Computed values

## Ta₃Al₅La₂Sr₆O₂₄ (R3̄m, #166)
hybrid DFT (HSE06) results
net magnetization: 0.0 μB/atom

## ZnSiN₂ (Pmc2₁, #26)
hybrid DFT (HSE06) results
net magnetization: 0.0 μB/atom

## NaIn2UCl6 (R3)
r²SCAN+U results
net magnetization: 0.3 μB/atom

## Al₂MgTe₄ (Fd3̄m, #227)
r²SCAN+rVV10 results
net magnetization: 0.0 μB/atom